According to SevenNet-0 (machine-learned potential), SrGeF6 in Fm-3m has a conventional cell volume (Z = 4) of 609.7 Å³ and a volume per atom of 19.05 Å³.